Simulation summary

At the r²SCAN with spin-orbit coupling, by independent particles and with the shift to HSE06's gap level, Cs2SBr4 [P4/mmm, No. 123] (gap: HSE06, wavelength: 589, thickness: 500) shows a spread of the absorption onset energy E_onset between polarisations (with SOC) of 2.83 eV, an absorption coefficient at 589 nm with SOC of 0.00 per μm, a maximum theoretical photovoltaic efficiency of a 500 nm thick absorber layer including spin-orbit coupling of 1.0 %, an IPA optical dielectric constant including spin-orbit interaction of 3.77 and a constringence including spin-orbit effects of 10.2.